compound & symmetry & system & method & remark & result \\
\hline
Ag2ZnSiTe4 & I-42m & holes & r2SCAN + spin-orbit coupling & The undoped crystal's own electrons and holes change the coefficient by 10 μV/K or more up to 10¹⁸ per cm³ at 600 K and up to 10¹⁹ at 900 K, and the second set's often at heavier doping and lower temperature too. Those values, of which some even have their sign reversed, hang on the gap, and on giving electrons and holes the same relaxation time. r2SCAN usually makes a gap too narrow. HSE06 gives these bands a gap of 0.75 eV & highest power factor over relaxation time (300 K) 10 ×10¹⁰ W/(m K² s); highest power factor over relaxation time (600 K) 29 ×10¹⁰ W/(m K² s); highest power factor over relaxation time (900 K) 48 ×10¹⁰ W/(m K² s) \\
Ti6MoFe & Pm-3 & - & r²SCAN & - & volume 15.5 Å³/atom \\